First-principles data

compound, symmetry, functional, unit cell volume (9 atoms) [Å³]
Sc3Cu4Si2, P-62m, hybrid DFT (HSE06), 141.5